Calculated properties

InSn₄ (Immm, no. 71) by r2SCAN meta-GGA -> heat of formation 0.19 eV/atom